We ran PBEsol on tetragonal calcium molybdate (space group I41/a) (on the lattice of SrMoO4) and found that its mean nearest-neighbor separation is 1.915 Å and its average nearest-neighbor distance at the 8-coordinate Ca site is 2.569 Å. When rhombohedral CdZnTe2 (space group R3m) (-4.5% biaxial strain in the (0001) plane, other dimensions held) is calculated with PBEsol, the mean nearest-neighbor separation is 2.598 Å, the minimum distance from Zn to its nearest neighbors is 2.558 Å and the longest Zn–X distance (X = first-shell neighbor) is 2.577 Å. We ran PBE+D3(BJ) on a sheet of Pt3S2Se4 (space group C2/m) (1 layer) and found that its mean nearest-neighbor separation is 2.457 Å, its thickness between the outermost atoms is 2.683 Å, its a-axis length is 3.646 Å and its length of lattice vector b is 18.96 Å. When rhombohedral sodium indate (space group R-3m) (+1% uniaxial strain along [0001], other dimensions held) is calculated with PBEsol, the mean nearest-neighbor separation is 2.273 Å, the minimum distance from In to its nearest neighbors is 2.213 Å and the longest In–X distance (X = first-shell neighbor) is 2.213 Å. We ran PBEsol on wurtzite aluminum nitride (+3% uniaxial strain along [1-100], other dimensions held) and found that its mean nearest-neighbor separation is 1.910 Å, its minimum distance from Al to its nearest neighbors is 1.910 Å and its longest Al–X distance (X = first-shell neighbor) is 1.921 Å. When antifluorite lithium selenide (+2% biaxial strain in the (111) plane, other dimensions held) is calculated with PBEsol, the mean nearest-neighbor separation is 2.584 Å, the minimum distance from Li to its nearest neighbors is 2.584 Å and the longest Li–X distance (X = first-shell neighbor) is 2.618 Å. We ran PBEsol on tetragonal LiCdPS4 (space group I-4) (on the lattice of LiZnPS4) and found that its mean nearest-neighbor separation is 2.144 Å and its average nearest-neighbor distance at the 4-coordinate Cd site is 2.482 Å. When AlWCO (space group P3m1) (on the lattice of AlWCN) is calculated with r2SCAN, the mean nearest-neighbor separation is 1.926 Å and the average nearest-neighbor distance at the 4-coordinate O site is 1.940 Å. We ran PBEsol on delta-hafnium nitride (-3.6% biaxial strain in the (110) plane, other dimensions held) and found that its mean nearest-neighbor separation is 2.170 Å, its minimum distance from Hf to its nearest neighbors is 2.170 Å and its longest Hf–X distance (X = first-shell neighbor) is 2.211 Å. When the (111) surface of Cu (space group Fm-3m) (12.3 Å film) is calculated with PBEsol, the mean nearest-neighbor separation is 2.513 Å, the film thickness (nucleus to nucleus) is 10.27 Å and the separation of the closest pair of atoms is 2.512 Å. When a sheet of FeOCl (space group Pmmn) (2 layers) is calculated with rVV10 (remark: not the ground state), the mean nearest-neighbor separation is 2.062 Å, the thickness between the outermost atoms is 13.04 Å and the average spacing between adjacent layers is 7.806 Å. We ran PBEsol on trigonal Pt2Ga3 (space group P-3m1) (on the lattice of Ni2Ga3) and found that its mean nearest-neighbor separation is 2.354 Å and its average nearest-neighbor distance at the 11-coordinate Pt site is 2.552 Å. We ran PBEsol on cubic strontium sulfide (space group Fm-3m) (on the lattice of BaS) and found that its mean nearest-neighbor separation is 3.171 Å and its average nearest-neighbor distance at the 6-coordinate Sr site is 3.171 Å. We ran PBEsol on tetragonal Ti4CN2 (space group I4/mmm) (on the lattice of Hf4CN2) and found that its mean nearest-neighbor separation is 2.181 Å and its mean distance between the Ti site and its first-shell neighbors is 2.247 Å. We ran PBEsol on TaB2 (space group P6/mmm) (on the lattice of HfB2) and found that its mean nearest-neighbor separation is 2.036 Å and its average nearest-neighbor distance at the 12-coordinate Ta site is 2.496 Å.